r²SCAN+rVV10 predicts that NaFeCl₄ (space group P2₁2₁2₁, no. 19) has a unit cell volume of 597.1 Å³ and a number of atoms in the cell of 24.

r2SCAN meta-GGA gives PdAuSn₄ (space group P2₁/c, no. 14) a unit cell volume of 284.3 Å³ and a number of formula units Z of 2.